Simulation summary

Cd3Hg2S4Te (Imm2), -1.5% isotropic strain within the (100) plane by Stillinger-Weber (force field) => lowest ω_opt(Γ) (< 0 if imaginary) 45.03 cm-1
beta-InSe (P6_3/mmc), +1% uniaxial strain parallel to [11-20] by HSE06+D3 => lowest ω_opt(Γ) (< 0 if imaginary) 10.23 cm-1